DFT results

* Pt10PbGe (Pmmm): HSE06 hybrid DFT cell volume V 188.7 Å³, number of atoms in the cell 12, volume per atom 15.72 Å³
* RhCu (P-6m2): PET-OMat-S (machine-learned potential) cell volume 26.42 Å³, number of formula units Z 1, volume per atom 13.21 Å³
* MgPt2 (P-62m): PET-OMAD-S (machine-learned potential) cell volume (Z = 2) 91.17 Å³, volume per atom 15.19 Å³
* BaSrAl2Nb2O10 (C2): HSE06 hybrid DFT cell volume 435.9 Å³, number of atoms in the cell 32
* KYHf2O6 (I-42m): MACE-MPA-0+D3(BJ) (machine-learned potential) volume of the unit cell (20 atoms) 263.4 Å³
* delafossite CuInO2 (R-3m): DFT (PBEsol) conventional cell volume (hexagonal axes) 162.6 Å³, number of formula units Z 3
* Cu2HfO5 (P1): r2SCAN meta-GGA volume of the unit cell (16 atoms) 174.2 Å³, volume per atom 10.89 Å³
* 3R-Lu2CCl2: SevenNet-l3i5+D3(BJ) (machine-learned potential) unit-cell volume (hexagonal axes, 15 atoms) 303.9 Å³
* Cu2HgSnS4 (Pmn21): r2SCAN meta-GGA cell volume V 341.3 Å³, number of atoms in the cell 16
* wurtzite H4NF: DFT (PBE) unit cell volume 123.5 Å³, number of formula units Z 2
* Cs4Tl4Te4SeS (P-1): r2SCAN meta-GGA conventional cell volume (14 atoms) 606.7 Å³
* Ra3SnO4(O2) (Pmmm): HSE06 hybrid DFT volume of the conventional unit cell (Z = 1) 180.7 Å³